ScInSe₂ (R3̄m)
functional: perturbation theory (r²SCAN)
electronic permittivity, as AMSET was given it: 10.8

P-4m2 Si3Ge(210) [diamond structure (310)] on P-3m1 CaMg2As2(10-11)
functional: r²SCAN+rVV10 with HSE06 band edges
valence offset (film less substrate): 0.53 eV
conduction offset (film less substrate): -0.49 eV